{"formula": "Ca1 Mg6 Sr2", "sg": "P6/mmm, No. 191", "xc": "r2SCAN", "field gradient Vzz (Sr) [×10²¹ V/m²]": 3.01, "field gradient's asymmetry (Sr)": 0.00, "quadrupole coupling size (Sr) [MHz]": 22.2, "highest NQR line (Sr) [MHz]": 3.70, "field gradient Vzz (Ca) [×10²¹ V/m²]": -0.92, "field gradient's asymmetry (Ca)": 0.00}
{"formula": "K₂C₆O₄Br₂·2H₂O", "sg": "P2₁/c, No. 14", "xc": "r2SCAN and r2SCAN+rVV10", "static dielectric constant": 5.8}
{"formula": "Ca1 Ce1 N2", "sg": "R3̄m, No. 166", "xc": "r2SCAN", "bulk over shear modulus": 1.83, "longitudinal sound speed [km/s]": 6.44, "transverse sound speed [km/s]": 3.62, "mean sound speed [km/s]": 4.03, "Debye temperature [K]": 479, "minimum lattice thermal conductivity [W/(m K)]": 1.2}
{"formula": "HfTa5Ru6", "sg": "Cmmm", "xc": "r2SCAN", "mean Bader charge (Hf) [e]": 1.59, "mean Bader charge (Ta) [e]": 1.18, "mean Bader charge (Ru) [e]": -1.25}
{"formula": "CrMoF6", "sg": "R-3", "xc": "r2SCAN+U", "electrons per atom (filled shells, Cr 3d)": 3.8, "band centre from the valence band top (filled shells, Cr 3d) [eV]": -2.67, "electrons per atom (filled shells, Mo 4d)": 3.8, "band centre from the valence band top (filled shells, Mo 4d) [eV]": -2.27, "electrons per atom (filled shells, F 2p)": 5.6, "band centre from the valence band top (filled shells, F 2p) [eV]": -4.45}
{"formula": "Cu1 La1 Y4", "sg": "P4/mmm, No. 123", "xc": "SevenNet-0 (machine-learned potential)", "elastic constant C44 [GPa]": 6.41, "Poisson's ratio (Hill average)": 0.405, "longitudinal speed of sound in a polycrystal [km/s]": 3.213, "transverse speed of sound in a polycrystal [km/s]": 1.285, "elastic Debye temperature [K]": 139.9}
{"formula": "Er1 Na1 Se2(101̄4)", "sg": "R3̄m, No. 166", "case": "Se termination above NaEr, from the bulk band edges", "xc": "r2SCAN", "remark": "4f levels left out", "surface ionization energy [eV]": 5.24}
{"formula": "Cs2 O7 Pa2 Sr1", "sg": "I4/mmm, No. 139", "xc": "r2SCAN shifted to the HSE06 gap + spin-orbit coupling", "refractive index at 589 nm (across c)": 1.88, "refractive index at 589 nm (along c)": 1.94}
{"formula": "Hf2 N1 Ti1", "sg": "Immm, No. 71", "xc": "HSE06", "remark": "doubtful: it includes the strain energy of another functional's geometry", "formation energy [eV/atom]": -0.99}
{"formula": "Al1 Cu4 S4", "sg": "I4̄2m, No. 121", "xc": "r2SCAN", "mean Bader basin volume (Cu) [Å³]": 13.3, "mean Bader basin volume (Al) [Å³]": 4.7, "mean Bader basin volume (S) [Å³]": 23.7}
{"formula": "At1 Br7 Nb3", "sg": "P3m1, No. 156", "xc": "r2SCAN+rVV10", "largest spin moment within a sphere [μB]": 0.18}
{"formula": "Ga1 Rh1 Ti2", "sg": "P4/mmm, No. 123", "xc": "r2SCAN", "mean Bader charge (Ti) [e]": 1.20, "mean Bader charge (Rh) [e]": -1.58, "mean Bader charge (Ga) [e]": -0.81}
{"formula": "C₉H₁₂N₂O₃", "sg": "P1̄, No. 2", "xc": "r2SCAN+rVV10 shifted to the HSE06 gap", "onset of direct absorption at 1 per μm [eV]": 4.52, "computed onset above band gap [eV]": 0.00, "onset of direct absorption at 10 per μm [eV]": 4.55, "direct absorption at 589 nm [per μm]": 0.00, "efficiency of an ideal solar cell 0.5 μm thick by direct absorption [%]": 0.0}
{"formula": "Ag1 Ga2 S4", "sg": "P4̄2m, No. 111", "xc": "r2SCAN", "log moment slope with log volume": 6.45, "hydrostatic bulk modulus [GPa]": 45.4}
{"formula": "Nb2TiWC4", "sg": "P3m1", "xc": "LDA (VWN)", "density of states within about 0.2 eV of the Fermi level [states/eV per atom]": 0.557}
{"formula": "Au6 Pd2 V1", "sg": "C2/m, No. 12", "xc": "r2SCAN", "elastic constant (C11) [GPa]": 184, "elastic constant (C12) [GPa]": 142, "elastic constant (C13) [GPa]": 133, "elastic constant (C22) [GPa]": 192, "elastic constant (C23) [GPa]": 139, "elastic constant (C33) [GPa]": 192}
{"formula": "Ca2 Ru1 Zn3", "sg": "R3̄m, No. 166", "xc": "r2SCAN", "field gradient Vzz (Ca) [×10²¹ V/m²]": 3.08, "field gradient's asymmetry (Ca)": 0.00, "quadrupole coupling size (Ca) [MHz]": 3.04, "highest NQR line (Ca) [MHz]": 0.651, "field gradient Vzz (Ru) [×10²¹ V/m²]": -3.55, "field gradient's asymmetry (Ru)": 0.00}
{"formula": "Ag2HgGeSeS3", "sg": "Cm", "case": "(110) surface, ending in half a plane of Hg over Se, from the bulk band edges", "xc": "r2SCAN", "surface ionization energy [eV]": 5.49}
{"formula": "Fe2 Pd3 Pt2", "sg": "C2/m, No. 12", "xc": "r2SCAN", "elastic constant (C11) [GPa]": 276, "elastic constant (C12) [GPa]": 186, "elastic constant (C13) [GPa]": 129, "elastic constant (C22) [GPa]": 264, "elastic constant (C23) [GPa]": 156, "elastic constant (C33) [GPa]": 288}
{"formula": "O7 Sr1 V2 Zn1", "sg": "P2₁/c, No. 14", "xc": "r2SCAN", "energy above hull [meV/atom]": 0.0, "cohesive energy [eV/atom]": 5.60, "density [g/cm³]": 4.14}
{"formula": "Ag1 Pd5 Se1", "sg": "P4/mmm, No. 123", "xc": "optB88-vdW", "formation energy [eV/atom]": -0.08}
{"formula": "Ca1 Hf4 Zn5(1 1 0)", "sg": "P4/mmm, No. 123", "case": "4.7-Å-thick slab", "xc": "r2SCAN", "mean distance to the nearest neighbour [Å]": 2.786, "distance between the film's outermost nuclei [Å]": 3.011, "shortest distance between two atoms [Å]": 2.672}
{"formula": "Ag2 Be1 S4 Sn1", "sg": "I4̄2m, No. 121", "xc": "r2SCAN", "formation energy [eV/atom]": -0.51}
{"formula": "amorphous 43.9La₂O₃·56.1TiO₂", "xc": "r2SCAN+rVV10", "remark": "a learned potential made the glass", "density [g/cm³]": 5.55}
{"formula": "La1 Na3 Se3", "sg": "R3̄, No. 148", "xc": "r2SCAN", "remark": "doubtful", "mean electron effective mass [m_e]": 0.41}
{"formula": "P-4m2 InGaSb2(100) [zincblende (110)] on Fm-3m NaF(100), fit 2", "xc": "r2SCAN+rVV10", "work of separation [J/m²]": 0.184, "shortest distance across [Å]": 2.29, "interface dipole [eV]": 0.961}
{"formula": "a-Hf₀.₄₉Al₀.₂₉Zr₀.₂₂O₀.₈₃₃N₀.₆₈₁", "xc": "r2SCAN+rVV10", "remark": "a learned potential made the glass; this method failed its lab check; its conductivities tend to be low", "Allen-Feldman thermal conductivity (600 K) [W/(m K)]": 0.979}
{"formula": "lanthanum copper oxyselenide (LaCuOSe)", "sg": "P4/nmm, No. 129", "case": "holes in the valence band", "xc": "r2SCAN + spin-orbit coupling", "Seebeck coefficient at 900 K (doping 1e+18 per cm³) [μV/K]": 708, "Seebeck coefficient at 900 K (doping 1e+19 per cm³) [μV/K]": 510, "Seebeck coefficient at 900 K (doping 1e+20 per cm³) [μV/K]": 316, "Seebeck coefficient at 900 K (doping 1e+21 per cm³) [μV/K]": 139}
{"formula": "Y2Pt4CuAl3", "sg": "P-4m2", "xc": "r2SCAN", "formation energy [eV/atom]": -1.08}
{"formula": "Al6 Au2 Pd1(1 0 0)", "sg": "Immm, No. 71", "case": "6.3-Å-thick slab", "xc": "SG4", "remark": "doubtful", "density of states within about 0.2 eV of the Fermi level [states/eV per atom]": 0.347}
{"formula": "orthorhombic PdF₄(110)/rhombohedral AgScO₂(0001)", "xc": "r2SCAN+rVV10 with HSE06 band edges", "valence offset (film less substrate) [eV]": -1.71, "conduction offset (film less substrate) [eV]": -2.27}
{"formula": "Co2 Cu1 Pd6", "sg": "Fmmm, No. 69", "xc": "r2SCAN", "magnetisation [T]": 0.54, "spin polarisation at Fermi level [%]": -29}